| crystal | symmetry | case | functional | result |
|---|---|---|---|---|
| Sc2HfSe4 | Cmmm | wavelength: 633, thickness: 200 | GGA-PBEsol | chroma √(a*² + b*²) 6; α_sol (flat surface) 60 %; luminous transmittance in daylight (200 nm film) 0.0 %; width of the spectral range with hyperbolic behavior 0.00 eV; polarization contrast in reflectance at 633 nm 4 points |
| NbTiCCl2 | P3m1, No. 156 | wavelength: 633, thickness: 10 | r2SCAN meta-GGA | chroma √(a*² + b*²) 7; α_sol (flat surface) 56 %; luminous transmittance in daylight (10 nm film) 57 %; width of the spectral range with hyperbolic behavior 1.14 eV; polarization contrast in reflectance at 633 nm 1 points |